HSE06 hybrid DFT gives BaMgCdBr6 in P-31c, trigonal a calculated least direct gap of 4.77 eV, a calculated band gap with spin-orbit coupling of 4.63 eV and a calculated least direct gap with spin-orbit coupling of 4.63 eV.
r2SCAN meta-GGA gives La3Pt4Ga7 in C2/m, monoclinic an elastic constant (C46) of -2.9 GPa.
r2SCAN+rVV10 with HSE06 band edges predicts that a F-for-Se substitution in ordered GeTe0.5Se0.5 in R3m, rhombohedral has a transition level above valence band (+1/0) of 0.04 eV, a transition level below conduction band (+1/0) of 0.42 eV, a transition level above valence band (0/-1) of 0.18 eV and a transition level below conduction band (0/-1) of 0.27 eV.
r2SCAN meta-GGA predicts that Bi2GaTaO7 in Imma, orthorhombic has an elastic constant (C44) of 64.9 GPa, an elastic constant (C55) of 65.4 GPa and an elastic constant (C66) of 83.4 GPa.
RPA@r2SCAN gives Li3Au in Fm-3m, cubic a formation energy of -0.34 eV/atom.
r2SCAN meta-GGA predicts that TmCu3S3 in R-3, rhombohedral has an electron density of states mass of 2.1 m_e, an effective density of conduction states at 300 K of 7.8e+19 per cm³, a distance to the next conduction band of 0.25 eV, a hole mass of 0.70 m_e, a hole density of states mass of 1.3 m_e and an effective density of valence states at 300 K of 3.6e+19 per cm³.
r2SCAN+rVV10 with HSE06 band edges predicts that a Ba2OTe(001)/SrZn2P2(0001) heterostructure has a valence offset (film less substrate) of -0.615 eV and a conduction offset (film less substrate) of 0.356 eV.
DFT (PBEsol) gives ordered ZnS0.5Se0.5 in R3m, rhombohedral (at p = 4.5 GPa) a volume of 19.6 Å³/atom.
r2SCAN with HSE06 band edges predicts that Ge on N's site in Sr7GeN6 in Pbcn (site 8d at 0.04 0.4 0.36, in equilibrium with the phases into which the crystal would decompose) (remark: further charges may be stable) has a formation energy with Fermi level at valence band top (charge +1) of 1.61 eV, a formation energy with Fermi level at valence band top (charge 0) of 2.55 eV and a formation energy with Fermi level at valence band top (charge -1) of 4.06 eV.
DFT-LDA gives CrB-type YGe in Cmcm a lowest optical phonon at the zone centre (negative if imaginary) of 109.6 cm⁻¹.
As measured, CdS (P63mc) has a static permittivity of 8.7 (wurtzite, 298 K, clamped). r2SCAN0 gives hexagonal cadmium sulfide a static dielectric constant of 8.2.
r2SCAN+rVV10 predicts that Cs3La2PuS6 in C2/m, monoclinic has an energy above hull of 3 meV/atom, a cohesive energy of 4.86 eV/atom, a density of 4.87 g/cm³ and a formation energy with spin-orbit coupling of -2.106 eV/atom.
r2SCAN with HSE06 band edges predicts that Eu on Sr's site in Sr2BiScO6 in P21/c has a transition level above valence band (+1/0) of 2.66 eV, a transition level below conduction band (+1/0) of 1.05 eV, a transition level above valence band (0/-2) of 3.17 eV, a transition level below conduction band (0/-2) of 0.54 eV, a transition level above valence band (-2/-3) of 3.30 eV and a transition level below conduction band (-2/-3) of 0.41 eV.
r2SCAN with HSE06 band edges gives interstitial Sn in SrSn(PO4)2 in C2/c (remark: further charges may be stable) a transition level above valence band (+4/+2) of 0.86 eV, a transition level below conduction band (+4/+2) of 4.97 eV, a transition level above valence band (+2/0) of 3.69 eV and a transition level below conduction band (+2/0) of 2.14 eV.
r2SCAN with HSE06's shift predicts that amorphous C39B31H30 at 1.558 g/cm³ (remark: a learned potential made the glass; this method failed a lab check: refractive index) has a refractive index at 633 nm of 2.977.
r2SCAN meta-GGA gives Li2AgIrCl8 in P-1, triclinic a Curie Weiss temperature of 30 K.